Ba2Sr(BO3)2 (C2/m) | DFT-r2SCAN | formation energy -3.05 eV per atom
monoclinic B₄C (Cm) | DFT-HSE06 | theoretical least direct gap 4.13 eV [expt.: B4C (R-3m): band gap 2.09 eV (optical measurements)]
orthorhombic ordered Ta₀.₅Nb₁.₅Ru (Amm2) | DFT-HSE06 | theoretical band gap 0.00 eV
cubic WMn₂ (Fd-3m) | DFT-HSE06 | lowest optical phonon at the zone centre (negative if imaginary) -215.2 cm⁻¹
TaNbO2N2 (C2/m) | DFT-r2SCAN | bulk modulus 220 GPa
monoclinic NaAlP₂O₇ (P2₁/c), p-type transport | HSE06 with spin–orbit coupling | Seebeck coefficient at 900 K (doping 1e+18 per cm³) 770 μV/K | Seebeck coefficient at 900 K (doping 1e+19 per cm³) 572 μV/K | Seebeck coefficient at 900 K (doping 1e+20 per cm³) 373 μV/K | Seebeck coefficient at 900 K (doping 1e+21 per cm³) 175 μV/K
triclinic C₁₈H₁₂F₄MnN₂O₆ (P-1) | r2SCAN+rVV10 | mean Bader charge (N) -1.35 e | mean Bader charge (H) 0.27 e | mean Bader charge (Mn) 1.57 e | mean Bader charge (C) 0.45 e | mean Bader charge (O) -1.27 e | mean Bader charge (F) -0.68 e
La2ScSbO7 (Imma) | DFT-r2SCAN | rms displacement along one axis at 0 K (La) 0.034 Å | rms displacement along one axis at 0 K (Sc) 0.040 Å | rms displacement along one axis at 0 K (Sb) 0.028 Å | rms displacement along one axis at 0 K (O) 0.056 Å
WMoAl2N4 (P3m1) | PET-MAD-S 1.6 (machine-learned potential) | shear modulus (Hill average) 75.51 GPa | Young's modulus (Hill average) 204.1 GPa | elastic constant C11 334.8 GPa | elastic constant C12 148.3 GPa | elastic constant C13 159.9 GPa | elastic constant C33 493.7 GPa
frankdicksonite (BaF₂), point defect Cl_F | r2SCAN with HSE06 band edges (remark: further charges may be stable) | emission width at 300 K (electron capture at charge +2) 1.21 eV
CrMoAs22Te12Se24 (P1) | r2SCAN+rVV10 (remark: the magnetic order is undecided) | largest atomic moment 2.98 μB | magnetisation 0.05 T | lead of parallel spins over the best other order 0.0 meV per magnetic atom
tetragonal Fe₅Co₄ (I4/mmm) | DFT-r2SCAN | mean energy of a set of vacancies 2.05 eV